First-principles data

According to DFT (LDA), perovskite NiKF3 has a cell volume (5 atoms) of 58.77 Å³.
According to DFT-r2SCAN, TlSr2YCu2O7 (P4/mmm) has a unit cell volume of 172.2 Å³, a number of formula units Z of 1 and a volume per atom of 13.25 Å³.